Simulation summary

vdW-DF-cx gives YNi2Si2 (space group I4/mmm) a unit cell volume of 146.2 Å³ and a number of formula units Z of 2. PBEsol gives LaPtIn (space group P-62m) a conventional cell volume (Z = 3) of 208.6 Å³ and a volume per atom of 23.18 Å³. r2SCAN predicts that Mg$_{2}$STe (space group R3m) has a volume of the unit cell (hexagonal axes) of 333.1 Å³ and a number of atoms in the cell of 12. MACE-MPA-0 (machine-learned potential) gives CuNb2S6 (space group P-1) a volume of the conventional unit cell (Z = 1) of 198.6 Å³. Stillinger-Weber (force field) gives Cd$_{3}$HgS$_{2}$Se$_{2}$ (space group Pm) a volume of the conventional unit cell (8 atoms) of 210.4 Å³. r2SCAN gives Ca3ScCu4 (space group P4/mmm) a volume of the conventional unit cell (8 atoms) of 166.0 Å³ and a volume per atom of 20.75 Å³. HSE06 predicts that TaNbAsBi (space group Pmm2) has a cell volume (Z = 2) of 158.9 Å³. HSE06 gives GaTaO4 (space group Cmmm) a volume of the conventional unit cell of 130.6 Å³, a number of atoms in the cell of 12 and a volume per atom of 10.89 Å³. r2SCAN predicts that Lu$_{6}$Te$_{2}$S (space group P2$_{1}$/c) has a cell volume of 462.2 Å³ and a number of atoms in the cell of 18. r2SCAN predicts that Ca$_{3}$CdO$_{4}$ (calcium cadmium oxide) (space group Pmmm) has a unit cell volume of 109.4 Å³ and a number of atoms in the cell of 8. PET-OMat-S (machine-learned potential) gives Mn2PCl (space group R-3m) (remark: doubtful: it relaxed to a cell whose proportions differ from the given one's by over 8%) a unit-cell volume (hexagonal axes) of 202.4 Å³, a number of formula units Z of 3 and a volume per atom of 16.86 Å³. MS1 predicts that B2 LaIn has a conventional cell volume of 61.09 Å³, a number of formula units Z of 1 and a volume per atom of 30.54 Å³. PBEsol predicts that Cd2Be2S3Se (space group Pmm2) has a volume of the unit cell (8 atoms) of 156.8 Å³. PET-MAD-S 1.6 (machine-learned potential) gives the Au-Zn-Ga compound AuZn$_{5}$Ga$_{4}$ (space group R$\bar{3}$m) a unit-cell volume (hexagonal axes, Z = 3) of 485.1 Å³. LDA predicts that ilmenite-type CuVO3 (space group R-3) has a unit cell volume (hexagonal axes, 30 atoms) of 283.8 Å³ and a volume per atom of 9.460 Å³. PET-OMat-S (machine-learned potential) gives CaLaCo$_{2}$Si$_{4}$ (calcium lanthanum cobalt silicide) (space group Amm2) a cell volume of 279.3 Å³ and a number of formula units Z of 2. r2SCAN predicts that ZrSnO4 (space group Cmmm) has a volume of the unit cell (12 atoms) of 150.4 Å³. WC predicts that the Ni-Cu-Al compound Ni$_{2}$CuAl (space group Fm$\bar{3}$m) has a unit cell volume (16 atoms) of 179.5 Å³. PBEsol predicts that the La-Au-Ga compound La$_{3}$AuGa$_{5}$ (space group P$\bar{6}$2m) has a unit cell volume (Z = 1) of 201.5 Å³ and a volume per atom of 22.39 Å³. r2SCAN+U gives Li$_{3}$FeAl$_{2}$O$_{6}$ (lithium iron aluminum oxide) (space group C2/m) a volume of the conventional unit cell of 201.6 Å³, a number of atoms in the cell of 24 and a volume per atom of 8.400 Å³. HSEsol predicts that LiCuO$_{2}$ (lithium copper oxide) (space group I4$_{1}$/a) has a unit-cell volume of 283.8 Å³, a number of atoms in the cell of 32 and a volume per atom of 8.870 Å³. MACE-MPA-0 (machine-learned potential) gives WTe3O12 (space group R-3) a volume of the unit cell (hexagonal axes) of 594.4 Å³ and a number of atoms in the cell of 48. PBEsol predicts that CuTlSe2 (space group I-42d) has a volume of the conventional unit cell (Z = 4) of 402.8 Å³. PBE predicts that the Zn-Pb compound ZnPb$_{4}$ (space group Ccce) has a cell volume V of 605.7 Å³, a number of atoms in the cell of 20 and a volume per atom of 30.29 Å³. LDA predicts that Cu2CdSiTe4 (space group Aem2) has a volume of the unit cell (Z = 4) of 872.0 Å³. rev-vdW-DF2 predicts that GeF2 (space group P42/mnm) has a conventional cell volume of 95.05 Å³ and a number of formula units Z of 2. AM05 gives Zr$_{2}$TiAuN (zirconium titanium gold nitride) (space group P4/mmm) a volume of the unit cell (Z = 1) of 79.91 Å³. r2SCAN+D4 gives Si5N2S3Cl10 (space group P1) a unit cell volume (20 atoms) of 518.0 Å³ and a volume per atom of 25.90 Å³. HSE06 gives Ra$_{2}$SnO$_{4}$ (radium tin oxide) (space group I4/mmm) a volume of the unit cell of 242.3 Å³ and a number of formula units Z of 2. r2SCAN gives the Hf-Zr-Pd compound HfZr$_{3}$Pd$_{2}$ (space group P4mm) a volume of the unit cell of 118.9 Å³ and a number of formula units Z of 1. PBEsol predicts that Sr$_{2}$CuMn$_{3}$P$_{4}$ (strontium copper manganese phosphide) (space group P$\bar{4}$m2) has a unit cell volume of 162.8 Å³ and a number of atoms in the cell of 10. PBE predicts that Hf$_{3}$Nb$_{3}$Al$_{2}$C$_{4}$ (hafnium niobium aluminum carbide) (space group P3m1) has a unit cell volume of 171.8 Å³ and a number of formula units Z of 1.